{"formula": "TeO2F2", "sg": "I4_1md", "xc": "r2SCAN", "unit cell volume [Å³]": 243.6, "number of formula units Z": 4}
{"formula": "TiWC", "sg": "I4_1md", "xc": "optB86b-vdW", "cell volume [Å³]": 299.4, "number of atoms in the cell": 24, "volume per atom [Å³]": 12.48}
{"formula": "SrEuCu4O4", "sg": "I-4m2", "xc": "r2SCAN", "cell volume (Z = 2) [Å³]": 288.4}
{"formula": "MnNi3S4", "sg": "P-43m", "xc": "PBEsol", "volume of the conventional unit cell (Z = 1) [Å³]": 130.0, "volume per atom [Å³]": 16.25}
{"formula": "cubic HfO2", "xc": "AM05", "conventional cell volume [Å³]": 127.6, "number of atoms in the cell": 12, "volume per atom [Å³]": 10.63}
{"formula": "Ti4Nb2In2C", "sg": "I4/mmm", "xc": "r2SCAN", "volume of the conventional unit cell (18 atoms) [Å³]": 299.2, "volume per atom [Å³]": 16.62}
{"formula": "Ge4SSeTe2", "sg": "R-3m", "xc": "r2SCAN+rVV10", "volume of the conventional unit cell (hexagonal axes, 24 atoms) [Å³]": 559.5}
{"formula": "Pd4Cu5Si", "sg": "P-1", "xc": "r2SCAN", "unit cell volume (Z = 1) [Å³]": 129.1}
{"formula": "Ti3NbAl2C2", "sg": "P3m1", "xc": "r2SCAN", "unit cell volume (8 atoms) [Å³]": 112.1}
{"formula": "In2Ga3Sb5", "sg": "Cm", "xc": "PET-OMat-S (machine-learned potential)", "cell volume [Å³]": 650.6, "number of atoms in the cell": 20}
{"formula": "L12 YIn3", "xc": "PBE", "unit-cell volume (4 atoms) [Å³]": 100.5}
{"formula": "PtCo7Ge7Si", "sg": "Cm", "xc": "PBEsol", "conventional cell volume [Å³]": 414.9, "number of formula units Z": 2, "volume per atom [Å³]": 12.97}
{"formula": "Sr2Zn2In2GaPb3", "sg": "C2", "xc": "r2SCAN+rVV10", "unit cell volume [Å³]": 538.1, "number of atoms in the cell": 20}
{"formula": "Ni3Al2B2", "sg": "Cmmm", "xc": "r2SCAN", "conventional cell volume (Z = 2) [Å³]": 138.5}
{"formula": "CaF2", "sg": "Pmc21", "xc": "PBE+D3(BJ)", "volume of the unit cell [Å³]": 84.75, "number of formula units Z": 2}
{"formula": "InGaAlAs3", "sg": "Cc", "xc": "r2SCAN", "volume of the conventional unit cell [Å³]": 588.9, "number of formula units Z": 4, "volume per atom [Å³]": 24.54}
{"formula": "WPI", "sg": "P-6m2", "xc": "optB88-vdW", "conventional cell volume [Å³]": 130.3, "number of atoms in the cell": 6}
{"formula": "Ti4Ni4Be2Si5", "sg": "I4/mmm", "xc": "r2SCAN", "volume of the unit cell [Å³]": 738.6, "number of formula units Z": 4}
{"formula": "FeSO4", "sg": "Pmn2_1", "xc": "r2SCAN", "remark": "not the ground state", "unit cell volume [Å³]": 132.9, "number of atoms in the cell": 12}
{"formula": "Sr3PdVO6", "sg": "R-3c", "xc": "PBE+U", "unit-cell volume (hexagonal axes) [Å³]": 925.3, "number of formula units Z": 6}
{"formula": "NiAl2Cu5", "sg": "Pmmm", "xc": "PET-OMat-S (machine-learned potential)", "cell volume [Å³]": 98.46, "number of atoms in the cell": 8, "volume per atom [Å³]": 12.31}
{"formula": "In3GaTe4", "sg": "P3m1", "xc": "PBE+D3(BJ)", "cell volume V [Å³]": 267.2, "number of formula units Z": 1}
{"formula": "NiRu7", "sg": "Fm-3m", "xc": "GFN1-xTB (tight binding)", "unit-cell volume [Å³]": 444.0, "number of formula units Z": 4}
{"formula": "Sb4SeTe5", "sg": "Cm", "xc": "PBE", "cell volume V (20 atoms) [Å³]": 669.2}
{"formula": "AlW", "sg": "Cmmm", "xc": "PW91", "volume of the unit cell (Z = 2) [Å³]": 61.77}
{"formula": "Bi2TiFeO6", "sg": "Amm2", "xc": "PBE", "unit-cell volume (Z = 2) [Å³]": 313.1}
{"formula": "CdSc2Se4", "sg": "P-42m", "xc": "r2SCAN", "unit cell volume [Å³]": 208.7, "number of formula units Z": 1}
{"formula": "KEuCo2O6", "sg": "P4/mmm", "xc": "r2SCAN", "volume of the unit cell [Å³]": 106.5, "number of atoms in the cell": 10, "volume per atom [Å³]": 10.65}
{"formula": "LaNi3Pd2", "sg": "P6/mmm", "xc": "r2SCAN", "unit cell volume [Å³]": 95.76, "number of formula units Z": 1}
{"formula": "RbNaCu2O4", "sg": "P2_1/m", "xc": "r2SCAN+rVV10", "volume of the unit cell [Å³]": 249.4, "number of formula units Z": 2}
{"formula": "ZnFeRhO4", "sg": "Imma", "xc": "r2SCAN+U", "unit cell volume [Å³]": 304.1, "number of atoms in the cell": 28, "volume per atom [Å³]": 10.86}
{"formula": "Sc6Co3In2Ga", "sg": "Cmmm", "xc": "PBEsol", "unit-cell volume (Z = 2) [Å³]": 423.4, "volume per atom [Å³]": 17.64}